DFT results

formula  space group  method  electron DOS mass m$_{de}$ [m_e]  N$_{c}$ at 300 K [cm^-3]  energy separation to the next conduction band of the same spin [eV]  effective hole mass for density of states calculations [m_e]  effective density of states in the valence band at 300 K [cm^-3]  separation of the two highest valence bands in the VBM spin channel [eV]
trigonal NaCsAsCl$_{6}$  P312, #149  r2SCAN+rVV10  15  1.4e+21  3.63  21  2.4e+21  1.06